Formula & Symmetry & Theory & Wavelength (dip in reflectance) [nm] & Reflectance (dip in reflectance) [%] \\
\hline
Rb$_3$Ag$_2$F$_6$ & No. 139 & r2SCAN meta-GGA & 520 & 2 \\
HfCo$_3$Si$_2$ & No. 191 & r2SCAN meta-GGA & 670 & 44 \\